Computed values

Li2TlAsI6 (R-3) by r²SCAN -> conventional cell volume (hexagonal axes) 1141 Å³, number of formula units Z 3, volume per atom 38.04 Å³
C18CdSi17Ta36 (P-6m2) by r²SCAN -> cell volume V 993.6 Å³, number of atoms in the cell 72
CuPZn (F-43m) by PBEsol -> volume of the unit cell 175.2 Å³, number of formula units Z 4
MgSSeZn (P3m1) by PBEsol -> conventional cell volume (4 atoms) 90.12 Å³
Al4AsGaIn3Sb7 (Pm) by MACE-MPA-0 (machine-learned potential) -> unit cell volume 500.0 Å³, number of atoms in the cell 16
BiMoN3 (Cmcm) by LDA -> cell volume (20 atoms) 276.2 Å³, volume per atom 13.81 Å³
CaYIr2Ga (Imm2) by PET-MAD-S 1.6 (machine-learned potential) -> cell volume 201.8 Å³, number of formula units Z 2
ScPb2TaO6 (Amm2) by PBEsol -> unit cell volume (20 atoms) 272.0 Å³
CuInO2 (P4mm) by PET-OMat-S (machine-learned potential) -> unit cell volume (4 atoms) 53.78 Å³, volume per atom 13.45 Å³
Ba9Nb2O24P4 (P-3m1) by r²SCAN -> unit-cell volume (39 atoms) 608.4 Å³
FeMoF6 (P2/c) by r²SCAN+U -> volume of the unit cell 611.5 Å³, number of atoms in the cell 32
CuO4V2 (Fd-3m) by PET-OMat-S (machine-learned potential) (remark: not the ground state) -> volume of the unit cell 616.7 Å³, number of atoms in the cell 56
Co3Fe4NiPt4 (Imm2) by EAM (force field) -> cell volume (24 atoms) 283.8 Å³
CsTl4I5 (Cmcm) by r²SCAN+rVV10 -> unit cell volume 1626 Å³, number of formula units Z 4
Tl2Cu2Sn3Se8 (C2/m) by r²SCAN -> volume of the conventional unit cell 839.1 Å³, number of atoms in the cell 30
KLiAgAs (R3m) by PBEsol -> unit cell volume (hexagonal axes, 12 atoms) 299.7 Å³
NbNiSi (Pnma) by SevenNet-0 (machine-learned potential) -> unit cell volume (12 atoms) 164.3 Å³
vacancy-ordered double perovskite Cs2TeCl6 (Fm-3m) by PBEsol -> volume of the conventional unit cell 1138 Å³, number of atoms in the cell 36, volume per atom 31.61 Å³
Ge3Si11 (R3m) by r²SCAN -> volume of the unit cell (hexagonal axes, 42 atoms) 867.1 Å³, volume per atom 20.64 Å³
AlGaN4Y2 (Cm) by r²SCAN -> unit cell volume 232.7 Å³, number of atoms in the cell 16
CsCuSe3Th (Cmcm) by PBE -> volume of the unit cell (24 atoms) 758.6 Å³, volume per atom 31.61 Å³
NbO9VW (P3m1) by PET-OMat-S (machine-learned potential) -> unit cell volume 174.0 Å³, number of atoms in the cell 12
BO22P7Y2 (R3c) by r²SCAN -> cell volume (hexagonal axes) 2723 Å³, number of atoms in the cell 192
Mg6Sn5Bi (Immm) by PET-OMat-S (machine-learned potential) -> unit cell volume 591.0 Å³, number of atoms in the cell 24